Simulation summary

crystal	symmetry	case	functional	result
TlBiTe₂	No. 166	electrons in the conduction band	HSE06 + spin-orbit coupling	Seebeck coefficient at 600 K and a carrier concentration of 1e+18 cm⁻³ -4 uV/K; Seebeck coefficient at 600 K and a carrier concentration of 1e+19 cm⁻³ -110 uV/K; Seebeck coefficient at 600 K and a carrier concentration of 1e+20 cm⁻³ -129 uV/K
BiNbO₄	No. 36	electrons in the conduction band	HSE06 + spin-orbit coupling	Seebeck coefficient at 600 K and a carrier concentration of 1e+18 cm⁻³ -580 uV/K; Seebeck coefficient at 600 K and a carrier concentration of 1e+19 cm⁻³ -383 uV/K; Seebeck coefficient at 600 K and a carrier concentration of 1e+20 cm⁻³ -197 uV/K; Seebeck coefficient at 600 K and a carrier concentration of 1e+21 cm⁻³ -66 uV/K